TiAl2 (#65) by r²SCAN → volume of the unit cell (Z = 4) 188.4 Å³, volume per atom 15.70 Å³
Sr2AsNbO6 (#123) by PBEsol → unit-cell volume 133.8 Å³, number of atoms in the cell 10